{"compound": "Li2TlReCl8", "space_group": "P-1, #2", "method": "r2SCAN+rVV10", "energy above the convex hull [meV per atom]": 69, "cohesion energy [eV atom⁻¹]": 3.32, "density [g/cm³]": 3.99, "energy of formation including the spin-orbit interaction [eV atom⁻¹]": -1.293}
{"compound": "Rb3ScSb2Te6", "space_group": "C2/m, #12", "method": "r2SCAN+rVV10", "energy above the convex hull [meV per atom]": 0.0, "cohesion energy [eV atom⁻¹]": 3.18, "density [g/cm³]": 5.06, "energy of formation including the spin-orbit interaction [eV atom⁻¹]": -0.890}
{"compound": "BaNdGaO4", "space_group": "P212121", "method": "r2SCAN", "remark": "4f levels left out", "energy above the convex hull [meV per atom]": 0.0, "density [g/cm³]": 6.66}
{"compound": "Na3Y3ZrS8", "space_group": "R-3m, #166", "method": "r2SCAN", "energy above the convex hull [meV per atom]": 0.0, "cohesion energy [eV atom⁻¹]": 5.07, "density [g/cm³]": 3.19}
{"compound": "Sr2Ti7O16", "space_group": "R-3, #148", "method": "r2SCAN", "energy above the convex hull [meV per atom]": 69, "cohesion energy [eV atom⁻¹]": 6.58, "density [g/cm³]": 4.74}
{"compound": "VN", "space_group": "I4_1md, #109", "method": "r2SCAN", "energy above the convex hull [meV per atom]": 26, "cohesion energy [eV atom⁻¹]": 6.06, "density [g/cm³]": 6.36, "measured": "VN (rock-salt (B1), Fm-3m): density 6.13 g/cm³ (theoretical density from lattice constant); VN (rock-salt, Fm-3m): cohesive energy 6.25 eV per atom"}
{"compound": "defect chalcopyrite CdIn2Te4", "method": "r2SCAN+rVV10", "energy above the convex hull [meV per atom]": 0.0, "cohesion energy [eV atom⁻¹]": 2.85, "density [g/cm³]": 5.73, "energy of formation including the spin-orbit interaction [eV atom⁻¹]": -0.468, "measured": "density 5.88 g/cm³ (tetragonal)"}
{"compound": "Sr2ZnBiAs", "space_group": "Cmc2_1, #36", "method": "r2SCAN+rVV10", "energy above the convex hull [meV per atom]": 3, "cohesion energy [eV atom⁻¹]": 3.24, "density [g/cm³]": 5.71, "energy of formation including the spin-orbit interaction [eV atom⁻¹]": -0.993}
{"compound": "LiTlTe2", "space_group": "I-42d, #122", "method": "r2SCAN+rVV10", "energy above the convex hull [meV per atom]": 67, "cohesion energy [eV atom⁻¹]": 2.76, "density [g/cm³]": 5.76, "energy of formation including the spin-orbit interaction [eV atom⁻¹]": -0.515}
{"compound": "Rb3Li2PuF9", "space_group": "P-3m1, #164", "method": "r2SCAN+U", "energy above the convex hull [meV per atom]": 74, "density [g/cm³]": 4.75}
{"compound": "Cs3MoSe3", "space_group": "C2/m, #12", "method": "r2SCAN+rVV10", "energy above the convex hull [meV per atom]": 18, "cohesion energy [eV atom⁻¹]": 3.47, "density [g/cm³]": 4.53}
{"compound": "Ca2ZrSe4", "space_group": "Pbam", "method": "r2SCAN+rVV10", "energy above the convex hull [meV per atom]": 53, "cohesion energy [eV atom⁻¹]": 4.99, "density [g/cm³]": 4.50}
{"compound": "C20H20N4O6S2", "space_group": "P-1, #2", "method": "r2SCAN+rVV10", "energy above the convex hull [meV per atom]": 185, "cohesion energy [eV atom⁻¹]": 4.96, "density [g/cm³]": 1.66}
{"compound": "K2HoScTe4", "space_group": "P2/m, #10", "method": "r2SCAN+rVV10", "remark": "4f levels left out", "energy above the convex hull [meV per atom]": 6, "density [g/cm³]": 4.98, "energy of formation including the spin-orbit interaction [eV atom⁻¹]": -1.547}
{"compound": "NiAs-type NiSe", "method": "r2SCAN", "energy above the convex hull [meV per atom]": 0.0, "cohesion energy [eV atom⁻¹]": 3.94, "density [g/cm³]": 7.08, "measured": "density 7.2 g/cm³ (hexagonal, 298 K); NiSe (phase not stated): cohesive energy 728 kJ/mol (heats of formation)"}
{"compound": "β-HfNI", "method": "r2SCAN+rVV10", "energy above the convex hull [meV per atom]": 40, "cohesion energy [eV atom⁻¹]": 5.95, "density [g/cm³]": 8.58, "energy of formation including the spin-orbit interaction [eV atom⁻¹]": -1.626}
{"compound": "FeF3", "space_group": "P6/mmm, #191", "method": "r2SCAN+U", "energy above the convex hull [meV per atom]": 19, "density [g/cm³]": 3.01, "measured": "FeF3 (hexagonal): density 3.52 g/cm³"}
{"compound": "CsBiMn2Br8", "space_group": "R32, #155", "method": "r2SCAN+U+rVV10", "energy above the convex hull [meV per atom]": 114, "density [g/cm³]": 4.46, "energy of formation including the spin-orbit interaction [eV atom⁻¹]": -1.129}
{"compound": "Sr2PaP3", "space_group": "C2/m, #12", "method": "r2SCAN+rVV10", "energy above the convex hull [meV per atom]": 0.0, "cohesion energy [eV atom⁻¹]": 5.01, "density [g/cm³]": 5.19, "energy of formation including the spin-orbit interaction [eV atom⁻¹]": -1.457}
{"compound": "TbHoZn2As2O2", "space_group": "P4mm", "method": "r2SCAN", "remark": "4f levels left out", "energy above the convex hull [meV per atom]": 0.0, "density [g/cm³]": 7.73}
{"compound": "Gd2HfO5", "space_group": "C2/c, #15", "method": "r2SCAN", "energy above the convex hull [meV per atom]": 60, "cohesion energy [eV atom⁻¹]": 7.30, "density [g/cm³]": 8.20, "energy of formation including the spin-orbit interaction [eV atom⁻¹]": -3.720}
{"compound": "Rb2BaNpO5", "space_group": "Immm, #71", "method": "r2SCAN+U", "energy above the convex hull [meV per atom]": 4, "density [g/cm³]": 5.97}
{"compound": "TlAuSe", "space_group": "Pmma", "method": "r2SCAN+rVV10", "energy above the convex hull [meV per atom]": 14, "cohesion energy [eV atom⁻¹]": 3.23, "density [g/cm³]": 9.77, "energy of formation including the spin-orbit interaction [eV atom⁻¹]": -0.227}
{"compound": "Ba2Cu2RhF12", "space_group": "P-1, #2", "method": "r2SCAN+U", "energy above the convex hull [meV per atom]": 6, "density [g/cm³]": 5.27}